{"compound": "KPaI6", "space_group": "C2/m", "method": "r2SCAN+rVV10", "exfoliation energy without layer relaxation [meV/Å²]": 11.0, "repeat distance per layer in the bulk [Å]": 6.19, "closest interlayer contact distance [Å]": 4.12}